Calculated properties

Cu<sub>2</sub>CaAsSb [P3m1] by optPBE-vdW => unit cell volume (5 atoms) 109.7 Å³, volume per atom 21.94 Å³
Ga<sub>2</sub>Ir<sub>2</sub>Fe<sub>2</sub>TaZr [P-4m2] by r²SCAN => unit cell volume (8 atoms) 116.4 Å³
TiMoSi3C5 [P3m1] by vdW-DF3-opt2 => cell volume (Z = 1) 114.4 Å³
Fe<sub>2</sub>Ti<sub>2</sub>H [Pmma] by r²SCAN => volume of the unit cell 113.1 Å³, number of atoms in the cell 10, volume per atom 11.31 Å³
La<sub>2</sub>AsSe [R-3m] by r2SCAN+D3(BJ)-ATM => unit cell volume (hexagonal axes, 12 atoms) 345.6 Å³
Mo<sub>3</sub>VN<sub>4</sub> [P-6m2] by PBEsol => unit cell volume (Z = 1) 76.35 Å³, volume per atom 9.543 Å³
Hf<sub>2</sub>MgO<sub>5</sub> [Cmcm] by PBEsol => conventional cell volume 418.1 Å³, number of atoms in the cell 32, volume per atom 13.06 Å³
MgNi2O4 [Fddd] by PBE (remark: not the ground state) => cell volume V (56 atoms) 571.9 Å³
Heusler AlVMn<sub>2</sub> by LDA => cell volume (Z = 4) 183.3 Å³
YHfSb [P4/nmm] by r2SCAN+rVV10 => unit cell volume 148.5 Å³, number of atoms in the cell 6, volume per atom 24.75 Å³
Nowotny–Juza MgLiAs by LDA => cell volume V (Z = 4) 225.4 Å³
CoBr<sub>2</sub> [P-3m1] by PET-OMATPES (a learned potential that was trained on r2SCAN), at its own relaxed structure and not DFT's => conventional cell volume 77.85 Å³, number of atoms in the cell 3
Ga<sub>4</sub>Mn [Pnnm] by SevenNet-0 (machine-learned potential) (remark: not the ground state) => cell volume 175.6 Å³, number of atoms in the cell 10
Mg3Co5O8 [P3m1] by PBEsol (remark: not the ground state) => unit-cell volume (Z = 1) 182.2 Å³, volume per atom 11.39 Å³
Sn<sub>2</sub>Cu<sub>3</sub>Ag<sub>3</sub> [Pm] by PBEsol => volume of the unit cell (Z = 1) 128.6 Å³
Al<sub>7</sub>InN<sub>5</sub>P<sub>3</sub> [Pm] by PBEsol => conventional cell volume 228.1 Å³, number of atoms in the cell 16
Hf2Nb2CN3 [P2/m] by PBEsol => cell volume V (Z = 1) 88.75 Å³
Cd<sub>2</sub>AlIr<sub>21</sub> [Immm] by PBEsol => unit cell volume 688.9 Å³, number of atoms in the cell 48
ZrNbSb [Pnma] by r²SCAN => unit cell volume 251.5 Å³, number of formula units Z 4
Zr3Mo2Al3B [P63/mcm] by r²SCAN => cell volume (Z = 2) 300.4 Å³
Fe2Sn3Si [I4mm] by PET-OMat-S (machine-learned potential) => unit cell volume 217.0 Å³, number of formula units Z 2
SnPbSTe [P2<sub>1</sub>/m] by MACE-MPA-0 (machine-learned potential) => unit-cell volume (Z = 2) 240.4 Å³, volume per atom 30.05 Å³
SnZn<sub>3</sub>Pd<sub>4</sub>La<sub>4</sub> [Pm] by PET-MAD-S 1.6 (machine-learned potential) => unit cell volume (Z = 1) 267.7 Å³
Cs3AgO2 [Ibam] by PBEsol => conventional cell volume (24 atoms) 675.0 Å³, volume per atom 28.13 Å³
ScY<sub>2</sub> [Cmcm] by r²SCAN => cell volume (12 atoms) 365.0 Å³
IrRuHf<sub>2</sub> [Fm-3m] by r²SCAN => unit-cell volume 274.6 Å³, number of atoms in the cell 16, volume per atom 17.16 Å³
K2SF2Cl4 [I4/mmm] by HSE06 => conventional cell volume 434.3 Å³, number of atoms in the cell 18, volume per atom 24.13 Å³
Ru<sub>2</sub>MoTi<sub>3</sub> [P4/mmm] by LDA => unit cell volume 84.87 Å³, number of formula units Z 1
Ni<sub>3</sub>BaSe<sub>4</sub> [Pc] by r²SCAN => unit cell volume (Z = 10) 1703 Å³
BeNbOsGa [F-43m] by HSE06 => cell volume 221.4 Å³, number of atoms in the cell 16
Ag2TeO2 [P21] by r2SCAN+rVV10 => conventional cell volume (80 atoms) 1268 Å³
Te<sub>3</sub>Se [Im-3m] by SevenNet-l3i5 (machine-learned potential) => unit-cell volume 238.8 Å³, number of atoms in the cell 8, volume per atom 29.85 Å³